Simulation summary

PtTeSe on Mo0.75W0.25S2 / r2SCAN+rVV10 with HSE06 band edges / barrier height for electrons going from the bottom layer to the top layer: -0.422 eV
Na2UGeO6 (P42/m, tetragonal) / r2SCAN shifted to the HSE06 gap / direct absorption onset at α = 1 μm⁻¹: 4.49 eV / calculated absorption threshold measured from the band-gap energy: 0.05 eV / direct absorption onset at α = 10 μm⁻¹: 5.37 eV / direct contribution to the absorption coefficient at 589 nm: 0.00 per μm / ideal PCE at 0.5 μm absorber thickness (direct transitions only): 0.0 %
glassy SiO2-Y2O3-ZrO2-B2O3 (28.7 mol% ZrO2, 15.6 mol% Y2O3 and 4.2 mol% B2O3, balance SiO2) / r2SCAN+rVV10 (remark: a learned potential made the glass; this method failed its lab check; its conductivities tend to be low) / Allen–Feldman thermal conductivity κAF at T = 100 K: 0.408 W/(m K) / Allen–Feldman thermal conductivity κAF at T = 150 K: 0.551 W/(m K) / Allen–Feldman thermal conductivity κAF at T = 200 K: 0.647 W/(m K) / Allen–Feldman thermal conductivity κAF at T = 250 K: 0.715 W/(m K) / Allen–Feldman thermal conductivity κAF at T = 400 K: 0.829 W/(m K) / Allen–Feldman thermal conductivity κAF at T = 500 K: 0.868 W/(m K)
HgPtSe(211) surface (F-43m, cubic) / r2SCAN+rVV10 (remark: perhaps lowered by a distortion) / surface energy per unit area: 0.28 J/m^2
Sr2Ag2Au (C2/m) / DFT (r2SCAN) / elastic stiffness C46: 1.3 GPa
Zr2Ru (I4/mmm, tetragonal) / DFT (r2SCAN) / Ru quadrupolar coupling magnitude: 7.53 MHz / highest nuclear quadrupole resonance frequency of ruthenium: 2.26 MHz
BiOBr(001)/TiO2(100) [P42/mnm] stack / r2SCAN+rVV10 with HSE06 band edges / barrier height for holes going from the film to the substrate: 0.551 eV / barrier height for electrons going from the substrate to the film: -0.0292 eV
Ag2La2ON3 (Pm) / hybrid DFT (HSE06) / min. optical phonon freq. at Γ (imag. as negative): 43.52 cm⁻¹